pyrite-type SnO2, negative charge carriers (e⁻)
functional: HSE06 + SOC
(PF/τ)_max (300 K): 1.8 ×10¹⁰ W/(m K² s)
(PF/τ)_max (600 K): 5.0 ×10¹⁰ W/(m K² s)
(PF/τ)_max (900 K): 9.0 ×10¹⁰ W/(m K² s)

Ac1 Al1 I1 O6 (P312, No. 149)
functional: r2SCAN
plasma frequency: 0.56 eV
root mean square (RMS) electron velocity on the Fermi surface: 1.40 ×10⁵ m/s
resistivity–mean free path product (ρλ): 288 ×10⁻¹⁶ Ω m²
plasma frequency along the direction where it is lowest: 0.54 eV
ω_p,max: 0.57 eV
figure of merit ρλ along the optimal transport axis: 284 ×10⁻¹⁶ Ω m²

Ge1 O6 Te2 (C2/c, No. 15)
functional: r2SCAN
elastic constant C44: 11.3 GPa
elastic constant C55: 23.6 GPa
elastic constant C66: 18.5 GPa
elastic constant C15: 24.0 GPa
elastic constant C25: 7.8 GPa
elastic constant C35: 7.1 GPa

Cs1 Hf1 Li1 Se3 (P21/m, No. 11)
functional: r²SCAN+rVV10
b-axis electron effective mass: 0.28 m_0
electron m* (∥ a): 2.6 m_0

Na2TiVO5 (Cmc21)
functional: r²SCAN+U
magnetisation μ_0M: 0.11 T

In2SiS3 (P-1)
functional: r²SCAN+rVV10 shifted to the HSE06 gap
computed onset–gap separation (E_onset − E_gap): 0.30 eV
threshold energy for direct absorption of 10 per micrometer: 2.46 eV
direct-transition absorption coefficient α(589 nm): 1.2 per μm
limiting efficiency of a 0.5-micrometre-thick solar cell based on the direct absorption spectrum: 17.0 %

Cu1 Ti1 Zr1(100) (P4/nmm, No. 129), 6.1 Å film
functional: r2SCAN
mean nearest-neighbor separation: 2.657 Å
z_max − z_min of the slab's atomic positions: 4.475 Å
shortest interatomic distance: 2.575 Å

Rh1 S4 V1 (Ima2, No. 46)
functional: r²SCAN+rVV10
density: 4.44 g/cm^3
energy above the convex hull of competing phases: 63 meV atom⁻¹
cohesion energy: 4.62 eV/atom

CaF2 (111)/TiS3 (001) heterojunction, lattice match 2
functional: r²SCAN+rVV10 with HSE06 band edges
valence band lineup (CaF2 measured from TiS3): -3.50 eV
conduction band lineup (CaF2 measured from TiS3): 4.90 eV

Ta2Co3Rh3 (Pmmm)
functional: r2SCAN
mean-field transition temperature T_MF: 582 K
Weiss temperature: 553 K
spin wave (SW) bandwidth W_SW: 490 meV

Cs3 Cu2 F9 Hg1 (C2, No. 5)
functional: r²SCAN+U
n(Cs 5p) per atom summed over filled states: 6.0
band center ε_5p − E_VBM of occupied Cs states: -5.17 eV
n(Cu 3d) per atom summed over filled states: 9.1
band center ε_3d − E_VBM of occupied Cu states: -2.81 eV
n(Hg 5d) per atom summed over filled states: 9.9
band center ε_5d − E_VBM of occupied Hg states: -4.37 eV

AgZnPS4 (I-4)
functional: PBEsol
enthalpy of formation: -0.4 eV/atom

Ba1 Rh1 (Cmcm, No. 63)
functional: r2SCAN
lightness (L*): 75
CIELAB a* (+ red, − green): 1
b* value: -1
metric chroma C*_ab: 1

K2Nd2IrO7 (R-3c)
functional: r2SCAN
remark: without LO-TO splitting
highest optical phonon frequency at Γ: 705 cm-1

Al2 Cr1 Ir2 Pd1 Ti2 (P-4m2, No. 115)
functional: r²SCAN + SOC
spin part of the magnetisation: 0.12 T

Ce1 I5 K1 Li1 (C2/c, No. 15)
functional: r²SCAN+U
atomic volume: 45 A^3/atom

At1 F1 Pb1 (P4/nmm, No. 129)
functional: HSE06
computed smallest direct band-gap energy E_g,dir: 2.24 eV
computed E_g^SOC: 1.28 eV
computed spin-orbit-corrected direct band-gap energy: 1.28 eV

Ge1 Hf2 O8 Zr1 (I-42m, No. 121)
functional: LDA
remark: doubtful: it includes the strain energy of another functional's geometry
enthalpy of formation: -3.4 eV/atom

Co2 Cu1 Nb1 (P4/mmm, No. 123)
functional: r2SCAN
niobium 4d density of states at the Fermi energy per eV per niobium atom: 0.16
cobalt 3d density of states at the Fermi energy per eV per cobalt atom: 0.14
copper 3d density of states at the Fermi energy per eV per copper atom: 0.045

chalcopyrite BeGeP2, temperature: 300, bands: hse06, carriers: holes, doping: 19
functional: perturbation theory (r²SCAN)
electronic contribution to the dielectric constant as entered in AMSET: 9.6

K2MoOCl5 (Pnma)
functional: r²SCAN+U+rVV10
hole effective mass along the c axis: 14 m_0
b-axis hole effective mass: 43 m_0

C5H13Cl3N2Zn (P21, No. 4)
functional: r²SCAN + SOC
valence-band spin splitting: 5 meV
conduction-band spin splitting: 0.00 meV

KAgF4 (I4/mcm), electrons
functional: HSE06 + SOC
remark: The electrons are so heavy that they may hop rather than move in bands, which the calculation assumes
(PF/τ)_max (300 K): 11 ×10¹⁰ W/(m K² s)
(PF/τ)_max (600 K): 10 ×10¹⁰ W/(m K² s)
(PF/τ)_max (900 K): 7.9 ×10¹⁰ W/(m K² s)

Rh1 Sn2 Y6 (P-62m, No. 189)
functional: r2SCAN
magnetisation μ_0M: 0.12 T
electron spin polarisation at ε_F: 52 %